Computed values

When monoclinic perovskite bismuth manganite (C2/c, No. 15) (spins alternating (100) planes) is calculated with r²SCAN, the maximum spin magnetic moment on a single atom is 4.420 μ_B and the energy relative to the FM-initialized state is 127.7 meV per Mn atom. Measurements on BiMnO3 (monoclinic perovskite, C2) find an ordered moment of 3.2 μB (for Mn, 20 K, neutron powder diffraction).
When rhombohedral AcB4O12V3 (R3, No. 146) is calculated with r2SCAN+U, the mh (∥ ab) is 18 m_e and the hole effective mass along c is 11 m_e.
We ran r²SCAN on a (100) slab of monoclinic Cr2FeTe4 (C2/m, No. 12) (top layer a half-occupied layer of Fe, then 2 Te) and found that its sphere-integrated magnetic moment of the topmost iron atoms is 3.24 μ_B and its sphere-integrated magnetic moment of the topmost chromium atoms is 3.27 μ_B.
We ran Meep, on r2SCAN on monoclinic Fe8Si (C2/m, No. 12) and found that its image contrast of the mask's dense lines is 95.8 % and its best focus (BF) difference between two pitches on the photomask is 7.9 nm.
When tetragonal AlHfIrRh (I-4m2, No. 119) is calculated with r²SCAN, the N(EF) with SOC is 0.22 per eV per atom and the cohesive energy per atom with spin-orbit coupling (SOC) is 6.40 eV per atom.
When hexagonal InPdPr (P-62m, No. 189) is calculated with r²SCAN, the density of states at the Fermi energy is 0.90 per eV per atom.
When rhombohedral Cl8HgRb3Tl3 (R-3m, No. 166) is calculated with r2SCAN+rVV10, the energy above the convex hull is 54 meV/atom, the cohesive energy is 2.92 eV per atom, the density ρ is 4.31 g/cm3 and the formation energy per atom including spin-orbit coupling is -1.499 eV per atom.
When holes in Ag2In2Se3S (C2) is calculated with r2SCAN + spin-orbit coupling (remark: The undoped crystal's own electrons and holes change the coefficient by 10 μV/K or more up to 10¹⁸ per cm³ at 600 K and up to 10¹⁹ at 900 K, and the second set's often at heavier doping and lower temperature too. Those values, of which some even have their sign reversed, hang on the gap, and on giving electrons and holes the same relaxation time. r2SCAN usually makes a gap too narrow. HSE06 gives these bands a gap of 1.15 eV), the Seebeck coefficient S at T = 600 K and doping concentration 1e+18 cm⁻³ is 594 μV K⁻¹, the Seebeck coefficient S at T = 600 K and doping concentration 1e+19 cm⁻³ is 412 μV K⁻¹, the Seebeck coefficient S at T = 600 K and doping concentration 1e+20 cm⁻³ is 237 μV K⁻¹ and the Seebeck coefficient S at T = 600 K and doping concentration 1e+21 cm⁻³ is 114 μV K⁻¹.
When α-SnS (Pnma) is calculated with r²SCAN, the maximum distance from Sn to its first-shell neighbors is 2.643 angstrom.
When tetragonal AlMoNb2 (P4/mmm, No. 123) is calculated with GGA-PBEsol, the lowest zone-center optical phonon frequency (negative if imaginary) is 141.8 cm^-1, the basal-plane resistivity due to electron-phonon scattering at 300 K is 34.55 micro-ohm cm, the c-axis electron-phonon resistivity at 300 K is 59.63 micro-ohm cm, the electron-phonon coupling constant λ is 0.660 and the conduction-electron mean free path at 300 K is 2.996 nm.
We ran r2SCAN+rVV10 on amorphous Zr-Hf-O-N (cation ratio Zr:Hf = 62:38, N/(N+O) = 0.38) (remark: a learned potential made the glass) and found that its optical dielectric constant is 5.89 and its static relative permittivity is 30.0.
We ran rVV10 on rhombohedral Ga2GeTe4 (R-3m, No. 166) and found that its lowest zone-center optical phonon frequency (negative if imaginary) is -54.88 cm^-1.
When orthorhombic La4PtSn3 (Pmm2, No. 25) is calculated with r²SCAN, the density of states at the Fermi energy is 0.64 per eV per atom.
When CaNb2O4 (Pbcm) is calculated with r2SCAN + spin-orbit coupling, the intrinsic Seebeck coefficient along the a axis at 900 K is 455 μV K⁻¹ and the intrinsic Seebeck coefficient along the c axis at 900 K is 389 μV K⁻¹.
We ran the study of adsorption in HSE06 (starting from r2SCAN's structures) on a (021) slab of monoclinic AsCu3S3Se (Cm, No. 8) and found that its H adsorption energy (HSE06) is -1.21 eV, its adsorption energy E_ads of CH3 calculated with the HSE06 hybrid functional is -0.41 eV and its HSE06 adsorption energy of H relative to that of CH3 is -0.80 eV.
We ran r2SCAN+rVV10, against HSE06's band edges on nitrogen at an interstitial site in monoclinic Cd2HgTe3 (Cc, No. 9) and found that its defect donor level below the conduction band edge is 1.00 eV and its depth of the defect's deepest level from the nearer band edge is 0.01 eV.